Computed values

Compound & Space group & Method & Result \\
\hline
Rb2Tl2RhO6 & C2/m & DFT (r2SCAN) & mean Bader basin volume (Rb) 24.2 Å³; mean Bader basin volume (Tl) 17.3 Å³; mean Bader basin volume (Rh) 10.9 Å³; mean Bader basin volume (O) 14.3 Å³ \\
MgRuRhSi & F-43m & DFT (r2SCAN) & mean Bader basin volume (Mg) 4.5 Å³; mean Bader basin volume (Ru) 18.1 Å³; mean Bader basin volume (Rh) 18.0 Å³; mean Bader basin volume (Si) 11.8 Å³ \\
RbCu(SeO$_{4}$)$_{2}$ & C2/m & DFT (r2SCAN) & mean Bader basin volume (Rb) 26.8 Å³; mean Bader basin volume (Cu) 10.8 Å³; mean Bader basin volume (Se) 8.0 Å³; mean Bader basin volume (O) 16.1 Å³ \\
CaLaPtSi$_{3}$ & Fmmm & DFT (r2SCAN) & mean Bader basin volume (Ca) 13.8 Å³; mean Bader basin volume (La) 21.9 Å³; mean Bader basin volume (Pt) 29.6 Å³; mean Bader basin volume (Si) 21.0 Å³ \\
BaSr$_{2}$Ca$_{9}$ & P4/mmm & DFT (r2SCAN) & mean Bader basin volume (Ba) 42.8 Å³; mean Bader basin volume (Sr) 32.4 Å³; mean Bader basin volume (Ca) 50.9 Å³ \\
Au2ZnIn & Pmmn & DFT (r2SCAN) & mean Bader basin volume (Au) 23.2 Å³; mean Bader basin volume (Zn) 13.7 Å³; mean Bader basin volume (In) 19.3 Å³ \\
YAgZn & P6$_{3}$/mmc & DFT (r2SCAN) & mean Bader basin volume (Y) 16.5 Å³; mean Bader basin volume (Ag) 26.1 Å³; mean Bader basin volume (Zn) 20.4 Å³ \\
BaCaInGa & F-43m & DFT (r2SCAN) & mean Bader basin volume (Ba) 28.6 Å³; mean Bader basin volume (Ca) 17.0 Å³; mean Bader basin volume (In) 42.6 Å³; mean Bader basin volume (Ga) 38.1 Å³ \\
TlEuMo2O8 & Pbcn & DFT (r2SCAN) & mean Bader basin volume (Tl) 30.6 Å³; mean Bader basin volume (Eu) 14.6 Å³; mean Bader basin volume (Mo) 10.0 Å³; mean Bader basin volume (O) 15.6 Å³ \\
YPd$_{4}$P$_{2}$ & Cmmm & DFT (r2SCAN) & mean Bader basin volume (Y) 14.2 Å³; mean Bader basin volume (Pd) 16.8 Å³; mean Bader basin volume (P) 15.2 Å³ \\
Cs$_{4}$SrH$_{6}$ & R-3c & r2SCAN+rVV10 & mean Bader basin volume (Cs) 41.2 Å³; mean Bader basin volume (Sr) 19.8 Å³; mean Bader basin volume (H) 18.4 Å³ \\
cadmium sulfide & P6$_{3}$mc & r2SCAN+rVV10 & mean Bader basin volume (Cd) 20.5 Å³; mean Bader basin volume (S) 29.6 Å³ \\
OsAsTe & P2$_{1}$/c & DFT (r2SCAN) & mean Bader basin volume (Os) 18.2 Å³; mean Bader basin volume (As) 18.2 Å³; mean Bader basin volume (Te) 23.9 Å³ \\
ScVC$_{2}$ & P6$_{3}$/mmc & DFT (r2SCAN) & mean Bader basin volume (Sc) 9.6 Å³; mean Bader basin volume (V) 8.9 Å³; mean Bader basin volume (C) 12.0 Å³ \\
Cu$_{4}$AuAl & C2/m & DFT (r2SCAN) & mean Bader basin volume (Cu) 12.6 Å³; mean Bader basin volume (Au) 19.8 Å³; mean Bader basin volume (Al) 7.7 Å³ \\
Ba2PdGe3 & Fmmm & DFT (r2SCAN) & mean Bader basin volume (Ba) 27.9 Å³; mean Bader basin volume (Pd) 26.8 Å³; mean Bader basin volume (Ge) 26.8 Å³ \\
Pt$_{3}$Bi$_{4}$ & C2/m & DFT (r2SCAN) & mean Bader basin volume (Pt) 23.4 Å³; mean Bader basin volume (Bi) 26.2 Å³ \\
C$_{4}$H$_{6}$FO$_{6}$Tb & C2/m & r2SCAN+rVV10 & mean Bader basin volume (Tb) 13.2 Å³; mean Bader basin volume (H) 4.3 Å³; mean Bader basin volume (C) 6.3 Å³; mean Bader basin volume (O) 14.9 Å³; mean Bader basin volume (F) 13.7 Å³ \\
AcSbOSe$_{2}$ & P4/nmm & r2SCAN+rVV10 & mean Bader basin volume (Ac) 22.5 Å³; mean Bader basin volume (Sb) 24.2 Å³; mean Bader basin volume (O) 13.7 Å³; mean Bader basin volume (Se) 32.5 Å³ \\
Sc$_{3}$Au$_{2}$Hg$_{3}$ & P-62m & DFT (r2SCAN) & mean Bader basin volume (Sc) 11.4 Å³; mean Bader basin volume (Au) 25.8 Å³; mean Bader basin volume (Hg) 26.4 Å³ \\
YCoSn$_{3}$ & I4mm & DFT (r2SCAN) & mean Bader basin volume (Y) 18.3 Å³; mean Bader basin volume (Co) 16.3 Å³; mean Bader basin volume (Sn) 26.6 Å³ \\
Gd6CoCl10 & P-1 & r2SCAN+rVV10 & mean Bader basin volume (Gd) 18.3 Å³; mean Bader basin volume (Co) 27.5 Å³; mean Bader basin volume (Cl) 32.4 Å³ \\
Co3Sb5As & P2/m & DFT (r2SCAN) & mean Bader basin volume (Co) 12.9 Å³; mean Bader basin volume (Sb) 23.0 Å³; mean Bader basin volume (As) 20.3 Å³ \\
Sr$_{3}$Lu$_{2}$O$_{6}$ & I4/mmm & DFT (r2SCAN) & mean Bader basin volume (Sr) 17.9 Å³; mean Bader basin volume (Lu) 12.8 Å³; mean Bader basin volume (O) 16.8 Å³ \\